PET-MAD-S 1.6 (machine-learned potential) run on marcasite-type RuSb2 finished: unit-cell volume = 129.3 Å³, number of formula units Z = 2
r²SCAN+rVV10 run on PbThBr6 in P-6 finished: unit-cell volume = 245.8 Å³, number of formula units Z = 1